DFT results

Crystal & Space group & Method & Result \\
\hline
ordered Sn$_{0.6}$Si$_{0.3}$Ge$_{0.1}$ & R3m, no. 160 & DFT-HSE06 & conventional cell volume (hexagonal axes) 867.3 Å³; number of atoms in the cell 30; volume per atom 28.91 Å³ \\
LaPdPt2 & R-3m & DFT-r2SCAN & conventional cell volume (hexagonal axes, Z = 9) 694.4 Å³ \\